Calculations on CsNi₂Se₂ in Cmmm with DFT (r2SCAN) yield a magnetic moment per atom of 0.00 μ_B/atom. With DFT (r2SCAN), we obtain for SrAg₄Cd₂ in I4/mmm a magnetic moment per atom of 0.00 μ_B/atom.